Q: What does DFT-PBE give for Pb<sub>2</sub>Cr (P6<sub>2</sub>22, hexagonal) (remark: another spin order may be lower)?
A: The total spin moment is 4.14 μB/formula unit.

Task: estimate the DFT (r2SCAN) result for Pt<sub>6</sub>Nb<sub>4</sub>Ti<sub>5</sub>B<sub>18</sub> (R-3m, rhombohedral) (remark: the magnetic order is undecided).
Answer: net moment per formula unit 0.3 μB

Q: What does r2SCAN+U give for Mo<sub>2</sub>Ca<sub>3</sub>Si<sub>3</sub>O<sub>12</sub> (Ia-3d, cubic)?
A: The total spin moment per formula unit is 0.00 μB.

Q: What does r2SCAN+rVV10 give for CoO<sub>2</sub>H<sub>2</sub> (C2/m, monoclinic) (remark: the magnetic order is undecided)?
A: The total spin moment is 1.5 μB/formula unit.

Task: estimate the DFT (r2SCAN) result for Nb<sub>2</sub>CaN<sub>2</sub> (R-3m, rhombohedral).
Answer: total magnetic moment 0.00 μB/formula unit

Q: What does rev-vdW-DF2 give for PbAl2I2Br6 (C2/m)?
A: The net moment is 0.00 μB per formula unit.

Task: estimate the DFT-PBE result for Pd<sub>3</sub>Tm<sub>3</sub>Ge<sub>2</sub>Si (P-62m, hexagonal) (remark: 4f moments left out).
Answer: net magnetic moment 0.00 μB per formula unit

Task: estimate the DFT (r2SCAN) result for Tc<sub>2</sub>PaLu (Fm-3m, cubic).
Answer: total spin moment per formula unit 0.00 μB

Task: estimate the r2SCAN+rVV10 result for Al<sub>2</sub>MgSe<sub>4</sub> (R-3m, rhombohedral).
Answer: total spin moment 0.00 μB per formula unit

Q: What does r2SCAN+rVV10 give for N<sub>2</sub>H<sub>8</sub>Br<sub>4</sub> (P-42m, tetragonal)?
A: The magnetic moment is 0.00 μB/formula unit.

Q: What does DFT (r2SCAN) give for IrBaSi (P2<sub>1</sub>3, cubic)?
A: The magnetic moment per formula unit is 0.00 μB.

Q: What does vdW-DF-cx give for Ni<sub>3</sub>Co (Cmmm, orthorhombic)?
A: The total spin moment is 3.49 μB/formula unit.